DFT results

At the HSE06 hybrid DFT level, monoclinic Mo12CoZn7Cd4O48 in #5 shows a volume of the unit cell (144 atoms) of 5373 Å³.
At the r2SCAN meta-GGA level, orthorhombic MgCaBaP2 in #36 shows a unit cell volume (Z = 4) of 530.6 Å³.
According to r2SCAN+rVV10, NiAuO2(NO3) in P21/c has a conventional cell volume (Z = 4) of 355.8 Å³.
At the r2SCAN meta-GGA level, trigonal K2CsAt3 in #164 shows a unit cell volume (Z = 1) of 316.5 Å³.
According to PET-OMat-S (machine-learned potential), Ti2CrCoPt2Al2 in F222 has a cell volume (64 atoms) of 903.9 Å³.
According to r2SCAN meta-GGA, tetragonal SnZnSc2 in #123 has a unit cell volume of 81.64 Å³, a number of formula units Z of 1 and a volume per atom of 20.41 Å³.
At the PET-OMAD-S (machine-learned potential) level, tetragonal Sc2SeN in #123 shows a volume of the unit cell (Z = 1) of 61.79 Å³.
At the WC level, orthorhombic HfWNb2O8 in #65 shows a unit cell volume (24 atoms) of 283.0 Å³.
According to MS-PBEl, Nb4AsP3 in Pmm2 has a cell volume V of 129.6 Å³, a number of atoms in the cell of 8 and a volume per atom of 16.21 Å³.
According to AM05, orthorhombic CdEuGeSe4 in #40 has a cell volume (28 atoms) of 739.8 Å³.
At the PET-OMat-S (machine-learned potential) level, Ta3Ge4Si2 in C222 shows a unit cell volume of 285.6 Å³, a number of formula units Z of 2 and a volume per atom of 15.87 Å³.
At the rev-vdW-DF2 level, orthorhombic ordered W0.5Mo0.5Te2 in #35 shows a cell volume V (12 atoms) of 312.9 Å³.